Simulation summary

When a vacant lithium site in lithium hexafluorohafnate (Li$_2$HfF$_6$) (space group P-31m) is calculated with r2SCAN with HSE06 band edges, the unpaired-spin count for q = +1 is 0.00, the unpaired-spin count for q = 0 is 1 and the unpaired-spin count for q = -1 is 0.00.
When a vacant boron site in B$_2$AsP (space group P-4m2) is calculated with r2SCAN with HSE06 band edges (remark: further charges may be stable), the unpaired-spin count for q = -2 is 1.
When the selenium self-interstitial in ordered MgTe$_{0.5}$Se$_{0.5}$ (space group I-42d) is calculated with r2SCAN+rVV10 with HSE06 band edges (remark: further charges may be stable), the unpaired-spin count for q = +1 is 1, the unpaired-spin count for q = 0 is 0.00 and the unpaired-spin count for q = -2 is 0.00.
When Sn on Bi's site in KBiS2 (space group R-3m) is calculated with r2SCAN+rVV10 with HSE06 band edges, the unpaired-spin count for q = +1 is 0.00, the unpaired-spin count for q = 0 is 1 and the unpaired-spin count for q = -1 is 0.00.
When aluminum at the titanium position in titanium dioxide-II (space group Pbcn) is calculated with r2SCAN with HSE06 band edges, the unpaired-spin count for q = +1 is 0.00, the unpaired-spin count for q = 0 is 1 and the unpaired-spin count for q = -1 is 0.00.
We ran r2SCAN with HSE06 band edges on magnesium at the lutetium position in fergusonite lutetium tantalate (space group C2/c) and found that its unpaired-spin count for q = +2 is 1, its unpaired-spin count for q = +1 is 0.00, its unpaired-spin count for q = 0 is 1 and its unpaired-spin count for q = -1 is 0.00.
We ran r2SCAN with HSE06 band edges on a vacant cadmium site in ordered Cd$_{0.25}$Zn$_{0.75}$Se (space group P-43m) (remark: further charges may be stable) and found that its unpaired-spin count for q = +2 is 0.00, its unpaired-spin count for q = 0 is 0.00, its unpaired-spin count for q = -1 is 1 and its unpaired-spin count for q = -2 is 0.00.
We ran r2SCAN+rVV10 with HSE06 band edges on Bi vacancy in Sr2MgBiSb (space group Cmc21) and found that its unpaired-spin count for q = +2 is 1, its unpaired-spin count for q = +1 is 0.00 and its unpaired-spin count for q = 0 is 1.
We ran r2SCAN with HSE06 band edges on a vacant oxygen site in Al$_2$Ge$_2$O$_7$ (space group C2/c) (site 4e at 0 0.67 0.25) and found that its unpaired-spin count for q = +2 is 0.00, its unpaired-spin count for q = 0 is 0.00 and its unpaired-spin count for q = -1 is 1.
When a vacant silicon site in gittinsite (ZrCaSi$_2$O$_7$) is calculated with r2SCAN with HSE06 band edges, the unpaired-spin count for q = +3 is 1, the unpaired-spin count for q = +2 is 0.00, the unpaired-spin count for q = +1 is 1, the unpaired-spin count for q = 0 is 0.00, the unpaired-spin count for q = -1 is 1 and the unpaired-spin count for q = -2 is 0.00.
We ran r2SCAN with HSE06 band edges on a vacant aluminum site in grossular garnet Al$_2$Ca$_3$Si$_3$O$_{12}$ (remark: further charges may be stable) and found that its unpaired-spin count for q = -2 is 1 and its unpaired-spin count for q = -3 is 0.00.
When a vacant lithium site in NbTaLi$_2$O$_6$ (space group R3) (site 3a at 0 0 0) is calculated with r2SCAN with HSE06 band edges, the unpaired-spin count for q = +2 is 1, the unpaired-spin count for q = +1 is 0.00 and the unpaired-spin count for q = -1 is 0.00.
We ran r2SCAN with HSE06 band edges on Li on Ca's site in Ca3Zn3Te2O12 (space group Ia-3d) (remark: further charges may be stable) and found that its unpaired-spin count for q = 0 is 1 and its unpaired-spin count for q = -1 is 0.00.
We ran r2SCAN+rVV10 with HSE06 band edges on boron at the arsenic position in indium arsenide (InAs) (remark: further charges may be stable) and found that its unpaired-spin count for q = 0 is 0.00, its unpaired-spin count for q = -1 is 1 and its unpaired-spin count for q = -2 is 0.00.
When a vacant sulfur site in Sr$_3$Te$_2$S (space group I4/mmm) is calculated with r2SCAN+rVV10 with HSE06 band edges (remark: further charges may be stable), the unpaired-spin count for q = +2 is 0.00, the unpaired-spin count for q = +1 is 1 and the unpaired-spin count for q = 0 is 0.00.
When O on As's site in K2Mg2AsP (space group P4mm) is calculated with r2SCAN+rVV10 with HSE06 band edges, the unpaired-spin count for q = +1 is 0.00 and the unpaired-spin count for q = 0 is 1.
We ran r2SCAN with HSE06 band edges on tin at the indium position in WIn$_6$O$_{12}$ (space group R-3) (remark: further charges may be stable) and found that its unpaired-spin count for q = +1 is 0.00 and its unpaired-spin count for q = 0 is 1.
When interstitial N in In3GaN4 (space group Cm) is calculated with r2SCAN with HSE06 band edges (remark: further charges may be stable), the unpaired-spin count for q = +2 is 1.
When magnesium at the lithium position in lithium triniobate (LiNb$_3$O$_8$) (space group Cmcm) is calculated with r2SCAN with HSE06 band edges (remark: further charges may be stable), the unpaired-spin count for q = +1 is 0.00 and the unpaired-spin count for q = 0 is 1.
We ran r2SCAN with HSE06 band edges on nitrogen at the oxygen position in rutile germanium dioxide (space group P4$_2$/mnm) and found that its unpaired-spin count for q = +1 is 0.00, its unpaired-spin count for q = 0 is 1 and its unpaired-spin count for q = -1 is 0.00.
When lithium at the strontium position in double perovskite SmSr$_2$SbO$_6$ is calculated with r2SCAN with HSE06 band edges, the unpaired-spin count for q = +1 is 0.00, the unpaired-spin count for q = 0 is 1 and the unpaired-spin count for q = -1 is 0.00.
We ran r2SCAN+rVV10 with HSE06 band edges on indium at the cadmium position in AlCdSbS (space group R3m) (remark: further charges may be stable) and found that its unpaired-spin count for q = +1 is 0.00 and its unpaired-spin count for q = 0 is 1.
When Ga on Ge's site in beta-GeSe2 (space group P21/c) (site 4e at 0.33 0.69 0.23) is calculated with r2SCAN+rVV10 with HSE06 band edges, the unpaired-spin count for q = +1 is 0.00, the unpaired-spin count for q = 0 is 1 and the unpaired-spin count for q = -1 is 0.00.
When a vacant hydrogen site in C$_{14}$H$_{13}$N$_5$O$_5$ (space group P-1) (site 2i at 0.32 0.48 0.48) is calculated with r2SCAN+rVV10 with HSE06 band edges (remark: further charges may be stable), the unpaired-spin count for q = +1 is 0.00 and the unpaired-spin count for q = 0 is 1.